At the r2SCAN+U level, trigonal NiIr2O6 (nickel iridium oxide) (#150) shows a net magnetization of 0.19 Bohr magnetons per atom.
At the r²SCAN level, rhombohedral NiCoO2 (nickel cobalt oxide) (#166) shows a net magnetization of 0.25 Bohr magnetons per atom.
According to r2SCAN+rVV10, wurtzite MgSe (P63mc) has a net magnetization of 0.00 Bohr magnetons per atom.
According to r²SCAN, rhombohedral HfTi2C2 (hafnium titanium carbide) (#166) has a net magnetization of 0.00 Bohr magnetons per atom.